Simulation summary

* triclinic C15H16O5 (P-1): r²SCAN+rVV10 energy above hull 173 meV/atom, cohesive energy 4.97 eV/atom, density 1.48 g/cm³
* monoclinic CuMg5O6 (C2/m): Boltzmann equation in the hybrid HSE06 mean width of the phonons, as a share of their frequency, at 300 K by the Boltzmann equation in HSE06 1.44 %
* triclinic MgFe2(PO4)2(OH)2·8H2O (P-1): r²SCAN+U elastic constant (C11) 129 GPa, elastic constant (C12) 29.9 GPa, elastic constant (C13) 41.1 GPa, elastic constant (C22) 104 GPa, elastic constant (C23) 20.2 GPa, elastic constant (C33) 91.7 GPa
* monolayer SnSe2 on Nb(110): r²SCAN+rVV10 (remark: the sheet didn't stay whole) unrelaxed work of separation 6.09 J/m², spacing 1.88 Å, work function of the contact 4.62 eV, change of vacuum level on adding the sheet 1.03 eV